Simulation summary

Task: estimate the HSE06 result for the Hf-Ti-Cu compound HfTiCu (space group I4mm, no. 107) (+1.5% uniaxial strain along [100]).
Answer: N(E) within ~0.2 eV of EF 0.379 states/eV per atom, average Fermi velocity 4.160 10⁵ m/s, E(ε) − E(0) 1.646 meV/atom and uniaxial stress (tension positive) 2.174 GPa

Q: What does HSE12s give for Zr8CuNiGa2 (space group P422)?
A: The N(E) within ~0.4 eV of EF is 0.971 states/eV per atom.

Task: estimate the LDA result for La2ScZn3Ga4 (space group C222).
Answer: N(E) within ~0.4 eV of EF 0.455 states/eV per atom

Task: estimate the r2SCAN+rVV10 result for the Fm-3m NaF(100)/Cmc21 Rb2S3(110) interface.
Answer: W_sep 0.194 J m-2, minimum interfacial distance 2.84 angstrom and interface dipole potential step ΔV -0.176 eV